HSE run on rhombohedral ordered Mg0.25Hg0.25Zn0.5S (space group R3m, rhombohedral), biaxial ε∥ = +1.2%, (0001) plane finished: min. optical phonon freq. at Γ (imag. as negative) = 34.67 1/cm
r²SCAN run on orthorhombic barium strontium sulfide (Ba2SrS3) (space group Immm, orthorhombic) finished: min. optical phonon freq. at Γ (imag. as negative) = 77.85 1/cm
r2SCAN+D3(BJ) run on rhombohedral lithium rhenium chloride (Li2ReCl6) (space group R-3, rhombohedral) finished: min. optical phonon freq. at Γ (imag. as negative) = 96.64 1/cm
rVV10 run on monoclinic ordered HfS1.25Te0.75 (space group Pm, monoclinic) finished: min. optical phonon freq. at Γ (imag. as negative) = 18.42 1/cm
GGA-PBEsol run on ZrNbAl6 (space group Cmmm) finished: min. optical phonon freq. at Γ (imag. as negative) = 140.7 1/cm, λe-ph = 0.147, 300 K electron mean free path = 16.98 nm
GGA-PBEsol run on orthorhombic Sr-Ga-Sn-Pb compound Sr3Ga2SnPb (space group Imm2, orthorhombic) finished: min. optical phonon freq. at Γ (imag. as negative) = 37.99 1/cm
rVV10 run on trigonal ordered In0.25Ga0.75Te0.75S0.25 (space group P3m1, trigonal), under 1.5 GPa pressure finished: min. optical phonon freq. at Γ (imag. as negative) = 22.11 1/cm
r²SCAN run on trigonal VTiSiC3 (space group P3m1, trigonal), +2.4% [11-20]/[1-100] shear strain finished: min. optical phonon freq. at Γ (imag. as negative) = 106.8 1/cm
rVV10 run on monoclinic calcium magnesium potassium iodide (CaMgK2I6) (space group Pm, monoclinic), cell parameters taken from CaMgTl2I6 finished: min. optical phonon freq. at Γ (imag. as negative) = 11.81 1/cm
PET-OMat-S (machine-learned potential) run on delta-AuSn, biaxial ε∥ = -1.2%, (0001) plane finished: min. optical phonon freq. at Γ (imag. as negative) = 47.77 1/cm
GGA-PBEsol run on C40 VSi2 (space group P6222), +2.25% shear strain between [11-20] and [1-100] finished: min. optical phonon freq. at Γ (imag. as negative) = 156.1 1/cm
r²SCAN run on tetragonal Au-Sn compound Au8Sn (space group I4/mmm, tetragonal), cell parameters taken from Pt8Sn finished: min. optical phonon freq. at Γ (imag. as negative) = 77.09 1/cm
PET-OMat-S (machine-learned potential) run on orthorhombic ordered In0.5Al0.5S (space group Pnma, orthorhombic) finished: min. optical phonon freq. at Γ (imag. as negative) = 25.27 1/cm
r²SCAN run on tetragonal ordered Sc0.25Ga0.25Al0.5N (space group P4mm, tetragonal) finished: min. optical phonon freq. at Γ (imag. as negative) = 151.9 1/cm, lattice thermal conductivity (κxx + κyy + κzz)/3 at 300 K = 7.097 W/mK, lattice thermal conductivity perpendicular to the c axis at 300 K = 7.674 W/mK, κL along the c axis at 300 K = 5.944 W/mK, average lattice thermal conductivity of the isotopically pure crystal at 300 K = 7.106 W/mK
r²SCAN run on Na2HgS2 (space group I4/mmm), on the lattice of Na2HgSe2 finished: min. optical phonon freq. at Γ (imag. as negative) = 40.65 1/cm, mean electronic dielectric constant ε∞ = 3.469, polarization-averaged long-wavelength refractive index = 1.863, ne − no = 0.419
GGA-PBEsol run on Mn2Fe2Ni (space group I4mm), +0.5% uniaxial strain along [001] (remark: doubtful) finished: min. optical phonon freq. at Γ (imag. as negative) = 120.9 1/cm
GGA-PBEsol run on tetragonal Ti-Cu compound Ti5Cu3 (space group P4/mmm, tetragonal) finished: min. optical phonon freq. at Γ (imag. as negative) = 84.99 1/cm
r²SCAN run on tetragonal Ir-Pd-Au-Zn compound Ir4PdAuZn6 (space group I4/mmm, tetragonal), ε = +2% along [001], all other strain components zero finished: min. optical phonon freq. at Γ (imag. as negative) = 65.87 1/cm
GGA-PBEsol run on tetragonal Mo-Ni-Al compound MoNi2Al (space group P4/mmm, tetragonal) finished: min. optical phonon freq. at Γ (imag. as negative) = 164.9 1/cm
HSE run on cubic Hf-Rh-Cu-Al compound HfRhCuAl (space group F-43m, cubic) finished: min. optical phonon freq. at Γ (imag. as negative) = 100.5 1/cm
HSE run on rhombohedral CuInAl3GaO8 (space group R3m, rhombohedral), (0001) plane strained biaxially by -1.5%, remaining dimensions unchanged finished: min. optical phonon freq. at Γ (imag. as negative) = 115.3 1/cm
SevenNet-0 (machine-learned potential) run on orthorhombic ordered Mg0.25Cd0.25Zn0.5O (space group Cmmm, orthorhombic) finished: min. optical phonon freq. at Γ (imag. as negative) = -30.63 1/cm
MACE-MPA-0 (machine-learned potential) run on AlB2 (space group P6/mmm), +1.2% uniaxial strain along [11-20] finished: min. optical phonon freq. at Γ (imag. as negative) = 236.2 1/cm
LDA run on tetragonal Cd2HgSTe2 (space group I-4m2, tetragonal) finished: min. optical phonon freq. at Γ (imag. as negative) = 18.47 1/cm